Task: estimate the PBE result for ordered Ga0.5Al0.5N (No. 156).
Answer: mean atomic volume 11.2 A^3/atom

Q: What does r2SCAN+rVV10 give for TlCuHfTe3 (No. 63)?
A: The mean atomic volume is 27.7 A^3/atom.